Calculated properties

According to r2SCAN, tetragonal cadmium zinc oxide (CdZnO₂) (No. 122) has an effective mass of electrons of 0.11 mₑ.

According to r2SCAN+rVV10, HfZr2Se6 (P-31m) has an effective mass of electrons of 0.56 mₑ.